Q: What does r2SCAN+rVV10 give for Rb₃CdBr₅ (I4/mcm)?
A: The formation enthalpy is -1.68 eV atom⁻¹.

Q: What does r2SCAN give for AgHg₂BS₄ (Pmn2₁)?
A: The upper-bound estimate of the polarization reversal barrier E_b is 155 meV atom⁻¹, the upper limit on the depth of the polar energy well is 155 meV atom⁻¹, the upper limit on the intrinsic ferroelectric switching field E_sw is 25.5 MV/cm and the E_nonpolar − E_polar is 155 meV atom⁻¹.